DFT results

| Crystal | Symmetry | Case | Theory | Remark | Result |
|---|---|---|---|---|---|
| hexagonal Cd(0001) deposited on hexagonal Zn(0001) | - | - | r2SCAN+rVV10 | - | ideal work of separation (W_sep) 0.833 J m-2; d_min (film–substrate) 2.99 angstrom; work function difference (Cd minus Zn) -0.447 eV |
| MoPtRhTa | Pmmm | - | SCAN+rVV10 | - | density of states within about 0.2 eV of the Fermi energy 0.416 states/eV per atom; mean Fermi speed 6.931 10⁵ m/s |
| Au5Zn4 | Immm | - | r²SCAN | - | color coordinate L* 89; CIE a* 2; colour coordinate b* 11; C* (CIELAB color) 12 |
| CdCu2Sb2Sr | P-3m1 | - | DFT-LDA | - | enthalpy of formation -0.32 eV atom⁻¹ |
| SiB6CP6 | R3m | (10-17) surface | r2SCAN+rVV10 | may be polar | surface energy 2.84 J m-2 |
| Ca2GeO4 | P-3m1 | - | AFQMC on cohesion (against r2SCAN) | - | auxiliary-field quantum Monte Carlo correction to the cohesive energy -0.07 eV atom⁻¹ |
| ScAg4Sn | F-43m | - | DFT-LDA | - | density of states within about 0.2 eV of the Fermi energy 0.667 states/eV per atom |
| La3O7Sb | Cmcm | neutral H interstitial defect, periodic cell with 44 atoms | HISS | - | calculated largest eigenvalue gap in the neighborhood of the Fermi level 3.056 eV; calculated HOMO-LUMO energy gap ΔEHL 1.685 eV; total spin magnetic moment of the cell 1 Bohr magnetons; largest on-site spin moment 0.183 Bohr magnetons |